DFT results

| Compound | Symmetry | Method | Interband ε2 (3 eV) | Interband ε2 (5 eV) |
|---|---|---|---|---|
| La4GeSbS2 | P2/m | r2SCAN+rVV10 | 7.5 | 6.9 |
| Sr₅Rh₂Ag | #140 | r2SCAN | 7.1 | 2.3 |
| Ba₂Ir₄In₁₃ | #36 | r2SCAN | 13 | 8.2 |
| Mo4Al | I4/m | r2SCAN | 25 | 15 |